formula & space group & functional & remark & net moment [μB/formula unit] \\
\hline
monoclinic Mn$_{4}$S$_{3}$Te & Cm, #8 & HSE12s & not the ground state & 20.0 \\